Calculated properties

- BeP2 [I-42d, tetragonal]: hybrid DFT (HSE06) average volume per atom 17 A^3/atom
- Ru2ZnSi [Cmcm, orthorhombic]: DFT (r2SCAN) average volume per atom 13 A^3/atom